Simulation summary

When rhombohedral RbSmO<sub>2</sub>(0001) with a cubic TiN(100) overlayer is calculated with r2SCAN+rVV10 with HSE06 band edges (remark: this method failed a lab check: a barrier's change between two metals on one substrate; 4f levels left out), the E<sub>c</sub> − E<sub>F</sub> at the interface is 4.16 eV and the E<sub>F</sub> − E<sub>v</sub> at the interface is 0.73 eV.

We ran r2SCAN+rVV10 with HSE06 band edges on Pm-3m ScRh3(100) on F-43m CdSe(100) (remark: this method failed a lab check: a barrier's change between two metals on one substrate) and found that its E<sub>c</sub> − E<sub>F</sub> at the interface is 0.395 eV and its E<sub>F</sub> − E<sub>v</sub> at the interface is 0.996 eV.

When the Os(0001)–AlF<sub>3</sub>(01−12) (rhombohedral trifluoride structure) interface is calculated with r2SCAN+rVV10 with HSE06 band edges, the E<sub>c</sub> − E<sub>F</sub> at the interface is 2.63 eV.

We ran r2SCAN with HSE06 band edges on NiAl on InAlAs2(110) (remark: this method failed a lab check: a barrier's change between two contacts on one III–V crystal; this method failed a lab check: a barrier's change between two nitrides or other such compounds on Si or Ge) and found that its E<sub>c</sub> − E<sub>F</sub> at the interface is 0.36 eV and its E<sub>F</sub> − E<sub>v</sub> at the interface is 1.00 eV.

We ran r2SCAN with hybrid band edges on amorphous Sc<sub>2</sub>Ti<sub>2</sub>O<sub>7</sub>/4H-SiC (remark: a learned potential made the glass; this method failed a lab check: barrier for electrons) and found that its ΔE<sub>c</sub> (Sc<sub>2</sub>Ti<sub>2</sub>O<sub>7</sub> relative to 4H-SiC) is -0.204 eV.

We ran r2SCAN with HSE06 band edges on V on Cd2SeTe(001) (remark: this method failed a lab check: a barrier's change between two contacts on one III–V crystal; this method failed a lab check: a barrier's change between two nitrides or other such compounds on Si or Ge) and found that its E<sub>c</sub> − E<sub>F</sub> at the interface is 0.04 eV and its E<sub>F</sub> − E<sub>v</sub> at the interface is 1.06 eV.

We ran r2SCAN with HSE06 band edges on TaGe<sub>2</sub>/InGaP<sub>2</sub>(110) (remark: this method failed a lab check: a barrier's change between two contacts on one III–V crystal; this method failed a lab check: a barrier's change between two nitrides or other such compounds on Si or Ge) and found that its E<sub>c</sub> − E<sub>F</sub> at the interface is 0.98 eV and its E<sub>F</sub> − E<sub>v</sub> at the interface is 0.75 eV.

We ran r2SCAN+rVV10 with HSE06 band edges on Pnma Ru2Si(010) on Pnma GdAlO3(001) (remark: this method failed a lab check: a barrier's change between two metals on one substrate; 4f levels left out) and found that its E<sub>c</sub> − E<sub>F</sub> at the interface is 2.99 eV and its E<sub>F</sub> − E<sub>v</sub> at the interface is 3.84 eV.

We ran r2SCAN+rVV10 with HSE06 band edges on pyrochlore Lu<sub>2</sub>Sn<sub>2</sub>O<sub>7</sub>(110) with a cubic LaH<sub>2</sub>(110) overlayer (remark: this method failed a lab check: a barrier's change between two metals on one substrate) and found that its E<sub>c</sub> − E<sub>F</sub> at the interface is 0.70 eV and its E<sub>F</sub> − E<sub>v</sub> at the interface is 3.75 eV.

When W(110) on NaF(001) (rock salt structure) is calculated with r2SCAN+rVV10 with HSE06 band edges, the E<sub>c</sub> − E<sub>F</sub> at the interface is 3.39 eV.

When Gd/InAs(110) is calculated with r2SCAN with HSE06 band edges (remark: this method failed a lab check: a barrier's change between two contacts on one III–V crystal; this method failed a lab check: a barrier's change between two nitrides or other such compounds on Si or Ge; 4f levels left out), the E<sub>c</sub> − E<sub>F</sub> at the interface is -0.539 eV and the E<sub>F</sub> − E<sub>v</sub> at the interface is 0.788 eV.

We ran r2SCAN with HSE06 band edges on YNi/InGaP<sub>2</sub>(110) (remark: this method failed its lab check) and found that its E<sub>c</sub> − E<sub>F</sub> at the interface is 0.65 eV and its E<sub>F</sub> − E<sub>v</sub> at the interface is 1.08 eV.

We ran r2SCAN+rVV10 with HSE06 band edges on single-layer ZrS<sub>3</sub>/Mg(0001) (remark: the sheet didn't stay whole; this method failed a lab check: a barrier's change between two contacts, against spectra) and found that its E<sub>c</sub> − E<sub>F</sub> at the interface is 0.0584 eV and its E<sub>F</sub> − E<sub>v</sub> at the interface is 1.97 eV.

We ran r2SCAN with HSE06 band edges on Mo<sub>3</sub>Si/CdS(0001) (remark: this method failed a lab check: a barrier's change between two contacts on one III–V crystal; this method failed a lab check: a barrier's change between two nitrides or other such compounds on Si or Ge) and found that its E<sub>c</sub> − E<sub>F</sub> at the interface is -0.20 eV and its E<sub>F</sub> − E<sub>v</sub> at the interface is 2.36 eV.

When orthorhombic AlInN<sub>2</sub>(100) [wurtzite (11-20)] with a L21 Co<sub>2</sub>FeAl(100) overlayer is calculated with r2SCAN+rVV10 with HSE06 band edges (remark: this method failed a lab check: a barrier's change between two metals on one substrate), the E<sub>c</sub> − E<sub>F</sub> at the interface is 0.32 eV and the E<sub>F</sub> − E<sub>v</sub> at the interface is 2.19 eV.

When I4/mmm WSi2(110) on Pm-3m SrTiO3(110) is calculated with r2SCAN+rVV10 with HSE06 band edges (remark: this method failed a lab check: a barrier's change between two metals on one substrate), the E<sub>c</sub> − E<sub>F</sub> at the interface is 0.16 eV and the E<sub>F</sub> − E<sub>v</sub> at the interface is 3.17 eV.

We ran r2SCAN with HSE06 band edges on Pt2Ge on GaP(001) (remark: this method failed a lab check: a barrier's change between two contacts on one III–V crystal; this method failed a lab check: a barrier's change between two nitrides or other such compounds on Si or Ge) and found that its E<sub>c</sub> − E<sub>F</sub> at the interface is 1.44 eV and its E<sub>F</sub> − E<sub>v</sub> at the interface is 0.797 eV.

We ran r2SCAN+rVV10 with HSE06 band edges on monolayer PtTe2 on RuO2(110) (remark: this method failed a lab check: a barrier's change between two contacts, against spectra) and found that its E<sub>c</sub> − E<sub>F</sub> at the interface is 0.833 eV and its E<sub>F</sub> − E<sub>v</sub> at the interface is -0.182 eV.

We ran r2SCAN+rVV10 with HSE06 band edges on rhombohedral CuAlO<sub>2</sub>(01-12) with a Heusler Co<sub>2</sub>MnGe(100) overlayer (remark: this method failed a lab check: a barrier's change between two metals on one substrate) and found that its E<sub>c</sub> − E<sub>F</sub> at the interface is 1.59 eV and its E<sub>F</sub> − E<sub>v</sub> at the interface is 1.90 eV.

We ran r2SCAN with HSE06 band edges on ZrZn/AlGaN<sub>2</sub>(000-1) (remark: this method failed its lab check) and found that its E<sub>c</sub> − E<sub>F</sub> at the interface is 0.78 eV and its E<sub>F</sub> − E<sub>v</sub> at the interface is 3.41 eV.

When Yb<sub>3</sub>Si<sub>5</sub>/BeTe(001) is calculated with r2SCAN with HSE06 band edges (remark: this method failed a lab check: a barrier's change between two contacts on one III–V crystal; this method failed a lab check: a barrier's change between two nitrides or other such compounds on Si or Ge), the E<sub>c</sub> − E<sub>F</sub> at the interface is 1.43 eV and the E<sub>F</sub> − E<sub>v</sub> at the interface is 0.979 eV.

When Ge substituting for Si at the CoSi<sub>2</sub>(110)/Si(110) interface (2D concentration of 1.59×10¹⁴ atoms per cm²) is calculated with r²SCAN (remark: an idealized interface; this method failed its lab check), the electron Schottky barrier height is 0.33 eV and the p-type Schottky barrier height is 0.45 eV.

We ran r2SCAN+rVV10 with HSE06 band edges on cubic Ca<sub>3</sub>SnO(100) with a tetragonal WSi<sub>2</sub>(001) overlayer (remark: this method failed a lab check: a barrier's change between two metals on one substrate) and found that its E<sub>c</sub> − E<sub>F</sub> at the interface is 0.694 eV and its E<sub>F</sub> − E<sub>v</sub> at the interface is -0.453 eV.

We ran r2SCAN+rVV10 with HSE06 band edges on Pm-3m HfRu(110) on I41/amd TiO2(101) (remark: this method failed a lab check: a barrier's change between two metals on one substrate) and found that its E<sub>c</sub> − E<sub>F</sub> at the interface is 0.13 eV and its E<sub>F</sub> − E<sub>v</sub> at the interface is 3.46 eV.

When Ti<sub>2</sub>AlC/diamond(111) is calculated with r2SCAN with HSE06 band edges (remark: this method failed its lab check), the E<sub>c</sub> − E<sub>F</sub> at the interface is 4.32 eV and the E<sub>F</sub> − E<sub>v</sub> at the interface is 0.98 eV.

When Fm-3m Ag(100) on P4/nmm NdOBr(001) is calculated with r2SCAN+rVV10 with HSE06 band edges (remark: this method failed a lab check: a barrier's change between two metals on one substrate; 4f levels left out), the E<sub>c</sub> − E<sub>F</sub> at the interface is 1.44 eV and the E<sub>F</sub> − E<sub>v</sub> at the interface is 4.05 eV.

When scheelite-type CaZnF<sub>4</sub>(112) with a trigonal PtSe<sub>2</sub>(0001) overlayer is calculated with r2SCAN+rVV10 with HSE06 band edges (remark: this method failed a lab check: a barrier's change between two metals on one substrate), the E<sub>c</sub> − E<sub>F</sub> at the interface is 3.40 eV and the E<sub>F</sub> − E<sub>v</sub> at the interface is 4.42 eV.

We ran r2SCAN with hybrid band edges on amorphous Nb<sub>0.9</sub>In<sub>0.1</sub>O<sub>2.4</sub>/4H-SiC (remark: a learned potential made the glass; this method failed a lab check: barrier for electrons) and found that its ΔE<sub>c</sub> (Nb<sub>0.9</sub>In<sub>0.1</sub>O<sub>2.4</sub> relative to 4H-SiC) is -0.196 eV.

We ran r2SCAN+rVV10 with HSE06 band edges on cubic BAs(110) with an orthorhombic IrGe(001) overlayer (remark: this method failed a lab check: a barrier's change between two metals on one substrate) and found that its E<sub>c</sub> − E<sub>F</sub> at the interface is 1.52 eV and its E<sub>F</sub> − E<sub>v</sub> at the interface is 0.23 eV.

When cubic CaO(100) with a cubic YZn(100) overlayer, lattice match 2 is calculated with r2SCAN+rVV10 with HSE06 band edges (remark: this method failed a lab check: a barrier's change between two metals on one substrate), the E<sub>c</sub> − E<sub>F</sub> at the interface is 1.91 eV and the E<sub>F</sub> − E<sub>v</sub> at the interface is 3.41 eV.

When amorphous Si<sub>0.8</sub>Nb<sub>0.2</sub>O<sub>2.1</sub>/4H-SiC is calculated with r2SCAN with hybrid band edges (remark: a learned potential made the glass; this method failed a lab check: barrier for electrons), the ΔE<sub>c</sub> (Si<sub>0.8</sub>Nb<sub>0.2</sub>O<sub>2.1</sub> relative to 4H-SiC) is 1.278 eV.

We ran r2SCAN+rVV10 with HSE06 band edges on tetragonal HgCdTe<sub>2</sub>(100) [zincblende (110)] with a tetragonal MnPd(110) overlayer (remark: this method failed a lab check: a barrier's change between two metals on one substrate) and found that its E<sub>c</sub> − E<sub>F</sub> at the interface is -0.37 eV and its E<sub>F</sub> − E<sub>v</sub> at the interface is 0.81 eV.